Computed values

Calculations on D022 titanium trialuminide with BEEF-vdW yield a lattice constant a of 3.839 Å and a lattice constant c of 8.599 Å. In the lab, it shows a = 3.84, c = 8.58 Å (D0_22).
With r²SCAN+rVV10, we obtain for a (112) slab of Cu4MnTe4 (No. 121) a surface energy of 0.40 J/m².